G₀W₀@HSE06 predicts that Ga2Si2O7 (space group C2/c, #15) has a smallest direct quasiparticle gap from G0W0 on top of HSE06 of 7.80 eV and a minimum direct gap minus fundamental gap (G0W0 on HSE06) of 0.00 eV.